DFT results

triclinic K3Mn2F9 (P1) / PBE+U / conventional cell volume: 466.8 Å³ / number of atoms in the cell: 28 / volume per atom: 16.67 Å³
monoclinic Na7Co2O6 (C2/c) / revPBE+D3 / conventional cell volume (Z = 4): 839.4 Å³
AlIn5As6 (Cm) / PBE+D3(BJ) / conventional cell volume: 664.4 Å³ / number of formula units Z: 2 / volume per atom: 27.68 Å³
cubic IrNiCuAl (F-43m) / SCAN / conventional cell volume: 192.8 Å³ / number of formula units Z: 4
monoclinic GeSiS2Se2 (C2) / SCAN+rVV10 / conventional cell volume: 293.9 Å³ / number of formula units Z: 2
monoclinic Li4In3FeO8 (C2/m) / PBE+U / conventional cell volume: 349.1 Å³ / number of atoms in the cell: 32
cubic YTaMo4 (F-43m) / PBE / conventional cell volume (Z = 4): 443.2 Å³
HfTiZr2O2 (Pm) / BEEF-vdW / conventional cell volume (6 atoms): 91.15 Å³ / volume per atom: 15.19 Å³
orthorhombic Mg2Ag2Al (Immm) / r²SCAN / conventional cell volume: 191.1 Å³ / number of formula units Z: 2
Sr2Zn3HgAl4 (Amm2) / HSE06 / conventional cell volume: 431.8 Å³ / number of formula units Z: 2 / volume per atom: 21.59 Å³
orthorhombic HfTi3 (Imm2) / PET-OMat-S (machine-learned potential) / conventional cell volume: 149.6 Å³ / number of atoms in the cell: 8
orthorhombic Y3Mg2CoSi3 (Amm2) / r²SCAN / conventional cell volume (Z = 2): 353.3 Å³
orthorhombic TaW2 (Fmmm) / CHGNet 0.3.0 (machine-learned potential) / conventional cell volume: 201.4 Å³ / number of formula units Z: 4
tetragonal SrMgRh2N2 (P4/mmm) / SG4 / conventional cell volume (6 atoms): 94.44 Å³
rhombohedral SnZnSeTe (R3m) / LDA / conventional cell volume (hexagonal axes, Z = 3): 337.0 Å³
C30H8F10N4 (P-1) / r²SCAN+rVV10 / conventional cell volume (52 atoms): 530.9 Å³
Zn2SiO4 (I-42d) / r²SCAN / conventional cell volume: 316.7 Å³ / number of formula units Z: 4 / volume per atom: 11.31 Å³
tetragonal SnGeTe2 (P4/mmm) / LDA / conventional cell volume (4 atoms): 113.5 Å³
orthorhombic Na2LiCuTe2 (Ibam) / PBE / conventional cell volume: 576.7 Å³ / number of atoms in the cell: 24
tetragonal BaSrCuGaO3Se (P4/nmm) / HSE06+D3 / conventional cell volume: 245.1 Å³ / number of formula units Z: 2
hexagonal Mo3Rh2Ni (P-6m2) / HSE06 / conventional cell volume: 83.44 Å³ / number of atoms in the cell: 6
triclinic Ga2Al2PSb3 (P1) / HSE06 / conventional cell volume (8 atoms): 213.1 Å³
1T-TiS2 / rVV10 / conventional cell volume (Z = 1): 58.60 Å³
tetragonal BaCaCuZn4Ge3 (P-4m2) / HSE06 / conventional cell volume: 403.9 Å³ / number of formula units Z: 2
triclinic MgMn2(PO4)2F2 (P-1) / r²SCAN+U / conventional cell volume (15 atoms): 175.1 Å³ / volume per atom: 11.67 Å³
Au2Cu2TiS4 (I-42m) / BLYP / conventional cell volume (18 atoms): 398.0 Å³
orthorhombic RbNa2AuO2 (Pnnm) / r²SCAN / conventional cell volume: 225.4 Å³ / number of formula units Z: 2
cotunnite HfO2 (Pnma) / r²SCAN / conventional cell volume: 117.2 Å³ / number of atoms in the cell: 12
cubic WNi2Al (Fm-3m) / EAM (force field) / conventional cell volume (Z = 4): 219.4 Å³
tetragonal Fe6GaGe (P4/mmm) / HSE06 (remark: doubtful: it relaxed to a cell whose proportions differ from the given one's by over 8%) / conventional cell volume (Z = 1): 104.4 Å³
GeTiO3 (Amm2) / MACE-MPA-0 (machine-learned potential) / conventional cell volume: 125.2 Å³ / number of atoms in the cell: 10
tetragonal HgAg2I4 (I-42m) / GFN1-xTB (tight binding) / conventional cell volume: 534.8 Å³ / number of atoms in the cell: 14